Computed values

## Ir2S3 in Pbcn
DFT-r2SCAN results
rms vibrational amplitude of Ir in the a direction at 298 K: 0.051 Å
square root of the b-axis mean-square displacement of Ir at 298 K: 0.049 Å
rms thermal displacement of Ir atoms parallel to c at 298 K: 0.051 Å
rms vibrational amplitude of S in the a direction at 298 K: 0.057 Å
square root of the b-axis mean-square displacement of S at 298 K: 0.056 Å
rms thermal displacement of S atoms parallel to c at 298 K: 0.057 Å

## monoclinic Cu3Tl2Br8 in C2/m, no. 12
r2SCAN+U+rVV10 results
450 nm reflectance: 8 %
550 nm reflectance: 14 %
633 nm reflectance: 29 %
650 nm reflectance: 30 %

## Ba2UMgS6 in Fm-3m
DFT-PBEsol results
volumetric mass density: 4.896 g/cc
mean NN distance: 2.693 Å
a: 9.965 Å
average distance from the Mg site to its 6 nearest neighbors: 2.483 Å

## P6_3/mmc CuAlO2 (10-10) covered by Fm-3m PaAs (100)
r2SCAN+rVV10 with HSE06 band edges results
remark: this method failed a lab check: a barrier's change between two metals on one substrate
electron barrier height: 1.16 eV
hole barrier height: 2.34 eV

## CsGeON in Pca21
DFT-r2SCAN results
m*h,a: 2.4 mₑ
hole mass parallel to the c-axis: 3.8 mₑ

## amorphous Fe79W13Ta8
DFT-r2SCAN results
remark: a learned potential made the glass; this method failed its lab check
vibrational thermal conductivity at 300 K: 0.62 W/m·K

## tetragonal Pd12ZrY3 in P4/mmm, no. 123
DFT-r2SCAN results
plasma energy ħω_p: 3.89 eV
vF,rms: 6.33 ×10⁵ m/s
ρ·λ: 22.2 ×10⁻¹⁶ Ω m²
plasma frequency along the direction where it is lowest: 3.86 eV
ωp,max: 3.90 eV
resistivity–mean free path product along the best axis: 20.5 ×10⁻¹⁶ Ω m²

## orthorhombic ZnFe2Cr in Cmm2, no. 35
DFT-r2SCAN results
small-sphere absorption in water over the 400–700 nm range: 12 μm²/μm³
small-sphere absorption in water over the 700–1350 nm range: 4.0 μm²/μm³

## monoclinic EuRaBr4 in C2/c, no. 15
r2SCAN+rVV10 results
absolute value of the spin moment μS at the Eu site (SOC included): 6.88 μ_B
net spin magnetic moment including spin–orbit interaction: 6.98 μB per formula unit

## monoclinic HfCrTlSe4 in P2/m, no. 10
r2SCAN+rVV10 results
Se 4p orbital occupancy per atom: 4.6
barycentre of the filled part of the Se 4p band referenced to the valence band edge Ev: -2.75 eV

## SrPb3S4 in R-3m
DFT-PBEsol results
volume: 26.0 A^3/atom

## YGe2Si6O in R-3m
DFT-r2SCAN results
highest principal lattice thermal conductivity (LTC) at 300 K from an r2SCAN phonon BTE calculation: 32.28 W/m·K

## monoclinic NbScS4 in C2/m, no. 12
MACE-MPA-0 (machine-learned potential) results
lowest zone-center optical phonon frequency (negative if imaginary): -76.07 1/cm

## SrLaCuTe2Se in Cmcm
r2SCAN+rVV10 results
first moment of the normalized strontium partial phonon density of states: 94 1/cm
first moment of the normalized lanthanum partial phonon density of states: 111 1/cm
first moment of the normalized copper partial phonon density of states: 96 1/cm
first moment of the normalized tellurium partial phonon density of states: 101 1/cm
first moment of the normalized selenium partial phonon density of states: 132 1/cm

## orthorhombic Au3Cs4As in Pmm2, no. 25
DFT-r2SCAN results
As 4p orbital occupancy per atom: 4.4
As 4p-band center vs. EF (occupied states): -1.63 eV

## tetragonal KLu(C2O4)2·4H2O in I4_1/a, no. 88
r2SCAN+rVV10 results
magnitude of the Lu quadrupole coupling constant: 20.4 MHz
highest zero-field quadrupole resonance frequency of the Lu nuclei: 4.37 MHz
principal component of the electric field gradient at the carbon site: 3.81 ×10²¹ V/m²
(Vxx − Vyy)/Vzz at the C site: 0.30